Calculated properties

formula; space group; functional; superconducting gap Δ [meV]; relative width of the superconducting gap distribution [%]; London penetration depth λ_L [nm]; coherence length in the superconducting state [nm]; renormalized Sommerfeld coefficient γ_0(1 + λ_ep) [mJ/(K² mol of formula units)]; density of states at the Fermi level for both spins [per eV per atom]
Hf₂Ga; No. 140; PBEsol + spin-orbit coupling; 0.14; 53; 59; 380; 9.0; 0.85
SnNbS₂; No. 194; r²SCAN; 0.18; 170; 57; 570; 3.9; 0.27